Calculated properties

crystal	space group	functional	unit cell volume (4 atoms) [Å³]	volume per atom [Å³]
MgMnSe2 (magnesium manganese selenide)	P-4m2, No. 115	WC	101.3	25.32